Calculated properties

SrCa2Pd2Pt7 in R-3m, No. 166 by DFT (r2SCAN) -> interband ε_2 averaged over 800–2500 nm 44
Ca3Ni2Ge4 in C2/m, No. 12 by DFT (r2SCAN) -> interband ε_2 averaged over 800–2500 nm 20
TaWGe in P-62m, No. 189 by DFT (r2SCAN) -> interband ε_2 averaged over 800–2500 nm 29
Ti6PdC4 in Cmcm by DFT (r2SCAN) -> interband ε_2 averaged over 800–2500 nm 38
PdP4 in P21/c, No. 14 by DFT (r2SCAN) -> interband ε_2 averaged over 800–2500 nm 19
Ba2AuAl7 in P-4m2, No. 115 by DFT (r2SCAN) -> interband ε_2 averaged over 800–2500 nm 29
Sr2Ag4SnBi3 in P-4m2, No. 115 by r²SCAN+rVV10 -> interband ε_2 averaged over 800–2500 nm 19
YRh2P2 in P4/nmm, No. 129 by DFT (r2SCAN) -> interband ε_2 averaged over 800–2500 nm 23
LaRh3P in I4mm, No. 107 by DFT (r2SCAN) -> interband ε_2 averaged over 800–2500 nm 35
La2Co2Te in P63/mmc by DFT (r2SCAN) -> interband ε_2 averaged over 800–2500 nm 11
LaOs2Al2B in P4/mmm, No. 123 by DFT (r2SCAN) -> interband ε_2 averaged over 800–2500 nm 28